| Crystal | Space group | Functional | Rms displacement along one axis at 298 K (Cs) [Å] | Rms displacement along one axis at 298 K (K) [Å] | Rms displacement along one axis at 298 K (Ho) [Å] | Rms displacement along one axis at 298 K (P) [Å] | Rms displacement along one axis at 298 K (O) [Å] |
|---|---|---|---|---|---|---|---|
| CsK2Ho(PO4)2 | P-3m1 | DFT (r2SCAN) | 0.127 | 0.130 | 0.077 | 0.077 | 0.131 |